First-principles data

compound, space group, theory, result
Cs₂AuH₅, I4mm, DFT (r2SCAN), volume of the unit cell (16 atoms) 371.0 Å³; volume per atom 23.18 Å³
Hf2Sn, Pnma, r2SCAN+rVV10, volume of the unit cell (12 atoms) 255.1 Å³
ordered Zr₂.₅Ti₀.₅Si₂, P4/m, r2SCAN+SOC, volume of the unit cell 182.1 Å³; number of atoms in the cell 10; volume per atom 18.21 Å³
Mg₃BAsO₃, P6₃/mmc, DFT (r2SCAN), volume of the unit cell 215.4 Å³; number of atoms in the cell 16
Rb₂SbNbO₆, Fm3̄m, DFT (PBEsol), volume of the unit cell 520.6 Å³; number of formula units Z 4
YAgSe2, P212121, DFT (PBEsol), volume of the unit cell (16 atoms) 379.2 Å³
Ag₂TiN₂, P3̄m1, DFT (PBEsol), volume of the unit cell (5 atoms) 60.63 Å³; volume per atom 12.13 Å³
Na₈S₃, P3̄m1, DFT (PBEsol), volume of the unit cell (11 atoms) 288.4 Å³